Simulation summary

compound & space group & method & result \\
\hline
C$_{12}$H$_8$FeN$_2$ & P2$_1$/m & r²SCAN+rVV10 & gap slope with pressure -44.8 meV/GPa; calculated gap slope with log volume 0.58 eV; calculated least direct gap slope with log volume 0.53 eV; hydrostatic bulk modulus 13.0 GPa \\
SrYAgSe$_3$ & Cmcm & r²SCAN+rVV10 & gap slope with pressure -30.1 meV/GPa; calculated gap slope with log volume 1.55 eV; calculated least direct gap slope with log volume 0.55 eV; hydrostatic bulk modulus 51.7 GPa \\
Sr$_2$LaInSe$_4$ & P2/m & r²SCAN+rVV10 & gap slope with pressure -122 meV/GPa; calculated gap slope with log volume 5.52 eV; calculated least direct gap slope with log volume 4.55 eV; hydrostatic bulk modulus 45.2 GPa \\
ZnGa$_3$ON$_3$ & P1 & r2SCAN & gap slope with pressure 15.6 meV/GPa; calculated gap slope with log volume -2.74 eV; calculated least direct gap slope with log volume -2.74 eV; hydrostatic bulk modulus 175 GPa \\
CaGaSb & Pnma & r²SCAN+rVV10 & gap slope with pressure 0.9 meV/GPa; calculated gap slope with log volume -0.04 eV; calculated least direct gap slope with log volume 0.08 eV; hydrostatic bulk modulus 44.3 GPa \\
Sr$_2$InGaO$_5$ & Cmc2$_1$ & r2SCAN & gap slope with pressure 32.7 meV/GPa; calculated gap slope with log volume -3.46 eV; calculated least direct gap slope with log volume -3.87 eV; hydrostatic bulk modulus 106 GPa \\
C22H22CoN4O6 & P-1 & r²SCAN+rVV10 & gap slope with pressure -54.0 meV/GPa; calculated gap slope with log volume 0.68 eV; log moment slope with log volume -0.02; hydrostatic bulk modulus 12.6 GPa \\
ZnBeSe$_2$ & P3m1 & r2SCAN & gap slope with pressure 58.4 meV/GPa; calculated gap slope with log volume -4.11 eV; calculated least direct gap slope with log volume -4.11 eV; hydrostatic bulk modulus 70.4 GPa \\
Hf$_2$Ni$_2$GaSb & I$\bar{4}$2d & r2SCAN & gap slope with pressure 6.6 meV/GPa; calculated gap slope with log volume -0.94 eV; calculated least direct gap slope with log volume -0.94 eV; hydrostatic bulk modulus 143 GPa \\
MnSb$_4$O$_{12}$ & P1 & r²SCAN+U & gap slope with pressure 30.1 meV/GPa; calculated gap slope with log volume -3.71 eV; log moment slope with log volume 0.36; hydrostatic bulk modulus 123 GPa \\
lanthanum copper oxysulfide & P4/nmm & r2SCAN & gap slope with pressure -5.6 meV/GPa; calculated gap slope with log volume 0.50 eV; calculated least direct gap slope with log volume 0.50 eV; hydrostatic bulk modulus 89.1 GPa \\
AgSnF$_5$ & C2/c & r2SCAN & gap slope with pressure 188 meV/GPa; calculated gap slope with log volume -1.40 eV; calculated least direct gap slope with log volume -1.40 eV; hydrostatic bulk modulus 7.4 GPa \\
Na6Ge2S7 & C2/c & r2SCAN & gap slope with pressure 85.6 meV/GPa; calculated gap slope with log volume -2.23 eV; calculated least direct gap slope with log volume -2.00 eV; hydrostatic bulk modulus 26.1 GPa \\
Ag$_2$Hf(PO$_4$)$_2$ & P$\bar{3}$ & r2SCAN & gap slope with pressure 23.2 meV/GPa; calculated gap slope with log volume -1.62 eV; calculated least direct gap slope with log volume -1.94 eV; hydrostatic bulk modulus 69.9 GPa \\
KBaFeO$_3$ & Cmce & r²SCAN+U & gap slope with pressure -11.8 meV/GPa; calculated gap slope with log volume 0.69 eV; calculated least direct gap slope with log volume 0.70 eV; log moment slope with log volume 0.05; hydrostatic bulk modulus 58.8 GPa \\
C$_{10}$H$_8$Br$_2$CdCl$_2$N$_2$ & P2$_1$/c & r²SCAN+rVV10 & gap slope with pressure -4.7 meV/GPa; calculated gap slope with log volume 0.07 eV; calculated least direct gap slope with log volume 1.58 eV; hydrostatic bulk modulus 15.3 GPa \\